- BaPtSb2 (space group P2/m): MACE-MPA-0 (machine-learned potential) lowest zone-center optical phonon frequency (negative if imaginary) 65.63 cm⁻¹
- HfZrMoNi (space group P4mm): HSE06 lowest zone-center optical phonon frequency (negative if imaginary) 61.83 cm⁻¹
- PdSnTe4 (space group C2/m), on the lattice of PdSnSe4: rVV10 lowest zone-center optical phonon frequency (negative if imaginary) 26.09 cm⁻¹
- Cr2WMoN4 (space group P-6m2): PBEsol lowest zone-center optical phonon frequency (negative if imaginary) 118.3 cm⁻¹
- MgNbPt2 (space group P4/mmm): PBEsol lowest zone-center optical phonon frequency (negative if imaginary) 92.12 cm⁻¹
- CrCu2Pd (space group P4/mmm), fixed CrPt2Pd cell: MACE-MPA-0 (machine-learned potential) lowest zone-center optical phonon frequency (negative if imaginary) 105.6 cm⁻¹
- Nb5Ni (space group Cmmm), (001) in-plane biaxial strain of +1%: MACE-MPA-0 (machine-learned potential) lowest zone-center optical phonon frequency (negative if imaginary) 86.60 cm⁻¹
- ordered InP0.2Sb0.8 (space group R3m), (0001) in-plane biaxial strain of +3%: MACE-MPA-0 (machine-learned potential) lowest zone-center optical phonon frequency (negative if imaginary) 26.84 cm⁻¹